Calculated properties

formula; space group; method; result
ScPt; Cmcm; DFT (PBEsol); "unit cell volume 144.9 Å³; number of formula units Z 4"
ordered GaP₀.₅As₀.₅; P3m1; GFN1-xTB (tight binding); "unit-cell volume (4 atoms) 92.69 Å³; volume per atom 23.17 Å³"